## Ca4In2Sn5 (P2/m)
DFT-r2SCAN results
hull distance: 99 meV atom⁻¹
cohesive energy of the solid: 3.17 eV atom⁻¹
D(EF): 0.39 per eV per atom
band value of the electronic specific heat coefficient: 10.1 mJ/(mol K²)
ρ: 5.46 g/cm³
E_form (SOC): -0.499 eV atom⁻¹

## Ti10CoAs5 (I422)
DFT-r2SCAN results
hull distance: 29 meV atom⁻¹
cohesive energy of the solid: 5.00 eV atom⁻¹
D(EF): 0.67 per eV per atom
band value of the electronic specific heat coefficient: 25.1 mJ/(mol K²)
ρ: 6.16 g/cm³

## TaMnPd6 (P4/mmm)
DFT-r2SCAN results
hull distance: 0.0 meV atom⁻¹
cohesive energy of the solid: 4.95 eV atom⁻¹
D(EF): 0.25 per eV per atom
band value of the electronic specific heat coefficient: 4.64 mJ/(mol K²)
ρ: 12.05 g/cm³
E_form (SOC): -0.480 eV atom⁻¹

## NiPdSe4 (P2/m)
r²SCAN+rVV10 results
hull distance: 12 meV atom⁻¹
cohesive energy of the solid: 3.68 eV atom⁻¹
D(EF): 0.43 per eV per atom
band value of the electronic specific heat coefficient: 6.06 mJ/(mol K²)
ρ: 7.02 g/cm³

## UGeS (P4/nmm)
DFT-r2SCAN results
hull distance: 0.0 meV atom⁻¹
cohesive energy of the solid: 5.33 eV atom⁻¹
D(EF): 0.91 per eV per atom
band value of the electronic specific heat coefficient: 6.42 mJ/(mol K²)
ρ: 8.97 g/cm³
E_form (SOC): -1.227 eV atom⁻¹
expt.: density = 9.43 g/cm³ (tetragonal, X-ray density)

## Pd5Cu (C2/m)
DFT-r2SCAN results
hull distance: 11 meV atom⁻¹
cohesive energy of the solid: 4.10 eV atom⁻¹
D(EF): 1.17 per eV per atom
band value of the electronic specific heat coefficient: 16.56 mJ/(mol K²)
ρ: 11.4 g/cm³

## MgFe6Ge4 (R-3m)
DFT-r2SCAN results
hull distance: 50 meV atom⁻¹
cohesive energy of the solid: 4.16 eV atom⁻¹
D(EF): 0.35 per eV per atom
band value of the electronic specific heat coefficient: 9.0 mJ/(mol K²)
ρ: 7.24 g/cm³

## CaCu5Al2 (Immm)
DFT-r2SCAN results
hull distance: 163 meV atom⁻¹
cohesive energy of the solid: 3.68 eV atom⁻¹
D(EF): 0.38 per eV per atom
band value of the electronic specific heat coefficient: 7.12 mJ/(mol K²)
ρ: 5.47 g/cm³

## Ti4C2S (Cmcm)
DFT-r2SCAN results
hull distance: 47 meV atom⁻¹
cohesive energy of the solid: 6.38 eV atom⁻¹
D(EF): 0.55 per eV per atom
band value of the electronic specific heat coefficient: 9.03 mJ/(mol K²)
ρ: 4.77 g/cm³

## HfTiAuIn (P4mm)
DFT-r2SCAN results
hull distance: 84 meV atom⁻¹
cohesive energy of the solid: 4.56 eV atom⁻¹
D(EF): 0.71 per eV per atom
band value of the electronic specific heat coefficient: 6.68 mJ/(mol K²)
ρ: 11.67 g/cm³
E_form (SOC): -0.367 eV atom⁻¹

## LaPd4Sb (Cmmm)
DFT-r2SCAN results
hull distance: 0.0 meV atom⁻¹
cohesive energy of the solid: 4.60 eV atom⁻¹
D(EF): 0.45 per eV per atom
band value of the electronic specific heat coefficient: 6.30 mJ/(mol K²)
ρ: 9.75 g/cm³
E_form (SOC): -0.783 eV atom⁻¹

## Y6Se2S3 (R-3m)
DFT-r2SCAN results
hull distance: 11 meV atom⁻¹
cohesive energy of the solid: 5.48 eV atom⁻¹
D(EF): 0.51 per eV per atom
band value of the electronic specific heat coefficient: 13.2 mJ/(mol K²)
ρ: 5.05 g/cm³

## Y2ScHf3N6 (C2/m)
DFT-r2SCAN results
hull distance: 19 meV atom⁻¹
cohesive energy of the solid: 7.01 eV atom⁻¹
D(EF): 0.22 per eV per atom
band value of the electronic specific heat coefficient: 6.2 mJ/(mol K²)
ρ: 9.37 g/cm³
E_form (SOC): -2.002 eV atom⁻¹

## Na2Pa2HfSe6 (C2/m)
r²SCAN+rVV10 results
hull distance: 72 meV atom⁻¹
cohesive energy of the solid: 5.03 eV atom⁻¹
D(EF): 0.59 per eV per atom
band value of the electronic specific heat coefficient: 15.4 mJ/(mol K²)
ρ: 6.67 g/cm³
E_form (SOC): -1.493 eV atom⁻¹

## Ba2PdAl2 (R-3m)
DFT-r2SCAN results
hull distance: 19 meV atom⁻¹
cohesive energy of the solid: 3.57 eV atom⁻¹
D(EF): 0.64 per eV per atom
band value of the electronic specific heat coefficient: 7.50 mJ/(mol K²)
ρ: 4.31 g/cm³

## NiCo2S4 (Fd-3m)
DFT-r2SCAN results
hull distance: 0.0 meV atom⁻¹
cohesive energy of the solid: 4.24 eV atom⁻¹
D(EF): 0.42 per eV per atom
band value of the electronic specific heat coefficient: 7.00 mJ/(mol K²)
ρ: 5.04 g/cm³

## Ba5AgAu2 (I4/mcm)
DFT-r2SCAN results
hull distance: 24 meV atom⁻¹
cohesive energy of the solid: 2.95 eV atom⁻¹
D(EF): 0.77 per eV per atom
band value of the electronic specific heat coefficient: 14.56 mJ/(mol K²)
ρ: 6.21 g/cm³
E_form (SOC): -0.468 eV atom⁻¹

## Y2CoNiC (P4/mmm)
DFT-r2SCAN results
hull distance: 85 meV atom⁻¹
cohesive energy of the solid: 5.33 eV atom⁻¹
D(EF): 0.39 per eV per atom
band value of the electronic specific heat coefficient: 4.55 mJ/(mol K²)
ρ: 5.93 g/cm³

## MoCr2B4 (Immm)
DFT-r2SCAN results
hull distance: 22 meV atom⁻¹
cohesive energy of the solid: 5.75 eV atom⁻¹
D(EF): 0.33 per eV per atom
band value of the electronic specific heat coefficient: 5.46 mJ/(mol K²)
ρ: 6.61 g/cm³

## Ba2MnGaSe5 (Cmc21)
r²SCAN+rVV10 results
hull distance: 68 meV atom⁻¹
cohesive energy of the solid: 4.18 eV atom⁻¹
D(EF): 0.26 per eV per atom
band value of the electronic specific heat coefficient: 5.58 mJ/(mol K²)
ρ: 5.34 g/cm³

## Ta5VSb2 (P-4m2)
DFT-r2SCAN results
hull distance: 25 meV atom⁻¹
cohesive energy of the solid: 6.35 eV atom⁻¹
D(EF): 0.33 per eV per atom
band value of the electronic specific heat coefficient: 6.16 mJ/(mol K²)
ρ: 14 g/cm³
E_form (SOC): -0.163 eV atom⁻¹

## Mn4NiIrAl2 (P-4m2)
DFT-r2SCAN results
hull distance: 18 meV atom⁻¹
cohesive energy of the solid: 4.42 eV atom⁻¹
D(EF): 0.45 per eV per atom
band value of the electronic specific heat coefficient: 8.40 mJ/(mol K²)
ρ: 8.16 g/cm³
E_form (SOC): -0.428 eV atom⁻¹

## Li5Tl2 (R-3m)
DFT-r2SCAN results
hull distance: 0.0 meV atom⁻¹
cohesive energy of the solid: 1.99 eV atom⁻¹
D(EF): 0.33 per eV per atom
band value of the electronic specific heat coefficient: 5.39 mJ/(mol K²)
ρ: 5.68 g/cm³
E_form (SOC): -0.304 eV atom⁻¹

## MoRu (C2/m)
DFT-r2SCAN results
hull distance: 93 meV atom⁻¹
cohesive energy of the solid: 5.90 eV atom⁻¹
D(EF): 0.59 per eV per atom
band value of the electronic specific heat coefficient: 2.76 mJ/(mol K²)
ρ: 11.23 g/cm³